First-principles data

Task: estimate the DFT-r2SCAN result for KAsSeO₆ (P312).
Answer: formation energy -1.18 eV/atom

Task: estimate the r2SCAN+rVV10 result for Ba₄CaCl₁₀ (R3̄m).
Answer: formation energy -2.95 eV/atom

Q: What does DFT-HSE06 give for ScBiO₄ (P2/c) (remark: doubtful: it includes the strain energy of another functional's geometry)?
A: The formation energy is -1.98 eV/atom.

Task: estimate the r2SCAN+rVV10 result for GaNbMoO₇ (Pc).
Answer: formation energy -2.37 eV/atom

Q: What does DFT-PBEsol give for LaIrC2 (Cmcm)?
A: The formation energy is -0.34 eV/atom.

Q: What does vdW-DF3-opt1 give for MoCu (R3̄m)?
A: The formation energy is 0.33 eV/atom.

Q: What does DFT-r2SCAN give for Pd₉CuBi₂ (P4/mmm)?
A: The formation energy is -0.18 eV/atom.

Task: estimate the r2SCANh result for Cs₃Hf₃Ge₃SbO₁₆ (R3m).
Answer: formation energy -2.56 eV/atom

Q: What does mBEEF give for HfTiIr₂Co₂Ga₂ (P4̄m2) (remark: doubtful: it includes the strain energy of another functional's geometry)?
A: The formation energy is -0.81 eV/atom.

Q: What does r2SCAN+U give for CoGa₂F₉ (C2/m)?
A: The formation energy is -2.62 eV/atom.

Task: estimate the DFT-r2SCAN result for BaIr2Si2 (P21/c).
Answer: formation energy -0.96 eV/atom

Q: What does PET-OMat-S (machine-learned potential) give for Al₄As₃N (Pm3̄m)?
A: The formation energy is 0.03 eV/atom.

Q: What does DFT-r2SCAN give for MgZn₃Se₃Te (P3m1)?
A: The formation energy is -0.90 eV/atom.

Q: What does DFT-PBEsol give for LaTlInBiSe4 (P2/m)?
A: The formation energy is -0.85 eV/atom.

Q: What does HSE06+D3(BJ) give for TiNb₃S₈ (R3m)?
A: The formation energy is -1.31 eV/atom.

Q: What does rMS-RPBEl give for Mg₂In₆N (Fm3̄m)?
A: The formation energy is 0.21 eV/atom.